DFT results

At the HSE06 + spin-orbit coupling level, GaSb/AlP0.125Sb0.875 on InAs(001) shows an Ec(AlP0.125Sb0.875) - Ec(GaSb) of 0.278 eV, an Ev(GaSb) - Ev(AlP0.125Sb0.875) of 0.531 eV, a calculated Eg(GaSb) of 0.610 eV and a calculated Eg(AlP0.125Sb0.875) of 1.419 eV.
According to r2SCAN, a neutral Bi monovacancy (V_Bi) in Bi12RuO20 in R3, no. 146 (Bi-rich regime) has a formation enthalpy of 1.48 eV.
At the r2SCAN level, Mg4PdPt2 in R-3m, no. 166 shows a closest Mg–Pt contact distance of 2.66 Å and a closest Mg–Pd contact distance of 2.75 Å.
According to r2SCAN with HSE06 band edges, an Ag antisite on the Cd site (Ag_Cd) in AgCuCdSiS4 in I-4, no. 82 (defect formation energy minimized over growth conditions) has a formation energy in the 0 charge state with the Fermi level at the valence band maximum of 0.93 eV and a formation energy in the -1 charge state with the Fermi level at the valence band maximum of 1.08 eV.
According to r2SCAN+rVV10, Se2S in P21 has a bulk modulus K of 17 GPa.
According to HSE06, TaNbO4 in P21, no. 4 has a calculated electronic band gap of 1.17 eV.
According to r2SCAN, Tl2Si2O7 in C2/m, no. 12 has a calculated electronic band gap of 1.59 eV.
According to HSE06, Ca2La3Si3O13 in P63/m, no. 176 has a calculated electronic band gap of 1.44 eV.
According to r2SCAN, Nb5Au2 in I4/mmm, no. 139 has an average volume per atom of 17.9 Å3/atom.
According to r2SCAN, BaLa2Ru2Ge2O in P4/nmm has a magnetization M of 0.00 μB per atom.
According to r2SCAN shifted to the HSE06 gap, HfZrO4 in I41/a, no. 88 has a refractive index extrapolated to infinite wavelength of 2.13, an electronic part of the relative permittivity (εel) of 4.53, an index of refraction n for 589 nm light of 2.17, a Δn (long-wavelength limit) of 0.095, a birefringence Δn at 589 nm of 0.102 and an Abbe number of 45.
According to HISS, the (010) surface of ZrPt6Zn5 in Cmmm (18.0 Å film) has a calculated electronic band gap of 0.00 eV.